DFT results

Hf3Co4Zn (R-3m) by GGA-PBEsol -> cell volume V (hexagonal axes) 339.8 Å³, number of atoms in the cell 24
Rb2KCu3Bi2 (R-3m) by vdW-DF3-opt2 -> cell volume V (hexagonal axes, Z = 3) 727.6 Å³, volume per atom 30.32 Å³
Ca2TaMoO6 (P21/c) by r2SCAN+U -> cell volume V (20 atoms) 245.2 Å³
TaMn2B (Fm-3m) by r²SCAN -> cell volume V (Z = 4) 180.5 Å³
alpha-quartz germanium dioxide (P3121) by SevenNet-0 (machine-learned potential) -> cell volume V 128.9 Å³, number of formula units Z 3, volume per atom 14.32 Å³
Ca2ScOsO6 (P21/c) by MACE-MPA-0+D3(BJ) (machine-learned potential) (remark: not the ground state) -> cell volume V 240.0 Å³, number of formula units Z 2
BeAlB (F-43m) by r²SCAN -> cell volume V (Z = 4) 121.2 Å³
Pt7Sn8TcS8 (P1) by r²SCAN -> cell volume V (Z = 1) 471.4 Å³, volume per atom 19.64 Å³
Mo3Ni (Pm-3n) by HISS -> cell volume V 111.8 Å³, number of atoms in the cell 8
CsNaPdH2 (I4mm) by GGA-PBEsol -> cell volume V 216.6 Å³, number of atoms in the cell 10
SrI2 (strontium iodide) (P-62m) by mBEEF -> cell volume V 361.3 Å³, number of atoms in the cell 9
Y4Sn3 (I-43d) by r²SCAN -> cell volume V (Z = 4) 804.7 Å³